Simulation summary

Formula; Symmetry; Method; Result
SnFe2TlO6; P1; r²SCAN+U; "electrons per atom (filled shells, Tl 6s) 0.8; band centre from the Fermi level (filled shells, Tl 6s) -7.03 eV; electrons per atom (filled shells, Tl 6p) 0.7; band centre from the Fermi level (filled shells, Tl 6p) -4.92 eV; electrons per atom (filled shells, Fe 3d) 5.9; band centre from the Fermi level (filled shells, Fe 3d) -5.14 eV"
In2ZnAg2S5; Cm; DFT-r2SCAN; bulk modulus 62 GPa